We ran r²SCAN on MgTiNb<sub>2</sub> in P4/nmm and found that its cell volume V (Z = 2) is 151.0 Å³. We ran PBEsol+D3(BJ) on AlN in F-43m and found that its unit cell volume is 83.04 Å³, its number of atoms in the cell is 8 and its volume per atom is 10.38 Å³. When MoCo<sub>2</sub> in Fd-3m is calculated with GGA-PBEsol, the unit cell volume (Z = 8) is 280.5 Å³ and the volume per atom is 11.69 Å³. When AgCuS in Cmcm is calculated with GGA-PBEsol, the conventional cell volume (Z = 4) is 210.8 Å³ and the volume per atom is 17.57 Å³. We ran GGA-PBE on Pd<sub>3</sub>Cu in Cmmm and found that its cell volume is 116.7 Å³ and its number of atoms in the cell is 8. We ran r²SCAN on Fe<sub>2</sub>Al in P-3m1 and found that its cell volume (6 atoms) is 73.74 Å³ and its volume per atom is 12.29 Å³. When Cd<sub>3</sub>HgSe<sub>4</sub> in R3m is calculated with r²SCAN, the unit cell volume (hexagonal axes) is 696.5 Å³ and the number of formula units Z is 3. When AcH<sub>2</sub>Br in P-3m1 is calculated with r²SCAN+rVV10, the volume of the conventional unit cell is 165.4 Å³ and the number of formula units Z is 2.